- hexagonal Ta3Ir3Ge2Si (P-62m, No. 189): PET-OMat-S (machine-learned potential) lowest optical phonon at the zone centre (negative if imaginary) 21.30 cm⁻¹
- tetragonal MgSc2GeN4 (I-42m, No. 121), using the MgSc2SiN4 cell parameters: PBEsol lowest optical phonon at the zone centre (negative if imaginary) 227.3 cm⁻¹, mean electronic relative permittivity 6.002, long-wavelength refractive index (mean over directions) 2.450, birefringence (extraordinary less ordinary index) 0.028
- trigonal Li2BaCaAs2 (P-3m1, No. 164): optB88-vdW lowest optical phonon at the zone centre (negative if imaginary) 76.66 cm⁻¹
- tetragonal TaTi3C2N2 (P4/mmm, No. 123): SevenNet-0 (machine-learned potential) lowest optical phonon at the zone centre (negative if imaginary) 118.1 cm⁻¹